Crystal; Symmetry; Functional; Energy separation between the two highest valence bands [eV]
KCu4AsS4; P21; r2SCAN meta-GGA; 0.00
Na2CoH5; P4/mmm; r2SCAN meta-GGA; 0.00